DFT results

Formula  Symmetry  Theory  Result
Ag8Cu  P-31m, no. 162  MEAM (force field)  cell volume (9 atoms) 146.5 Å³
Cs3RbBa4As2Sb2  I4mm, no. 107  DFT-PBEsol  volume of the conventional unit cell 1118 Å³; number of atoms in the cell 24
Rh2IrAl3  P4/mmm, no. 123  optB88-vdW  cell volume V (Z = 1) 82.85 Å³; volume per atom 13.81 Å³
Zn2GaPN4  I-4, no. 82  DFT-r2SCAN  unit-cell volume (Z = 2) 169.6 Å³